First-principles data

Fe3Al (triiron aluminide) [Fm-3m, no. 225], point defect Li_Al, 1 out of 8 by EV93 => density of states within about 0.4 eV of the Fermi level 0.856 states/eV per atom, spin polarisation near the Fermi level -42.83 %, net spin moment of the cell 50.16 μB, largest spin moment on one atom 2.388 μB
Sc16Zr2As6P9S3 [P-1, no. 2], dopant pair: middle by vdW-DF-cx => density of states within about 0.4 eV of the Fermi level 0.263 states/eV per atom
Sn3In5Au4 [Cm, no. 8], point defect Al_In (site 3 of 5), 1 out of 15 by DFT-PBEsol => density of states within about 0.4 eV of the Fermi level 0.344 states/eV per atom
Co2MnMo [P4/mmm, no. 123], point defect Mg_Mn, 1 out of 8 by vdW-DF2 => density of states within about 0.4 eV of the Fermi level 0.923 states/eV per atom, spin polarisation near the Fermi level -4.77 %, net spin moment of the cell 5.394 μB, largest spin moment on one atom 1.081 μB